DFT results

Within r2SCAN+U+rVV10, RbVSbI6 (space group #149) is found to have a first-neighbor distance r(V–I) of 2.87 Å, a first-neighbor distance r(Sb–I) of 3.03 Å and a first-neighbor distance r(Rb–I) of 3.57 Å.
Ba4Bi2S (space group #139) was studied in DFT (PBEsol), where its average volume per atom equals 43.1 Å³ per atom.